Compound, Space group, Functional, Result
Na₈(O₂)(OH)₆, P-1, r2SCAN+rVV10, volume of the conventional unit cell (22 atoms) 232.5 Å³
Sn₃PbSe₂S₂, P4/mmm, DFT (r2SCAN), volume of the conventional unit cell (8 atoms) 211.9 Å³
Sr3Ca5, R-3m, DFT (r2SCAN), "volume of the conventional unit cell (hexagonal axes, 24 atoms) 1154 Å³"
Sc2GaAlN4, I4/mmm, DFT-PBEsol, volume of the conventional unit cell (32 atoms) 325.5 Å³